First-principles data

Within r2SCAN, CrFe2Pt8 [C2/m] is found to have a formation energy per atom of -0.3 eV per atom.
Within PBEsol, O4TaV [F222, no. 22] (remark: not the ground state) is found to have a formation energy per atom of -2.6 eV per atom.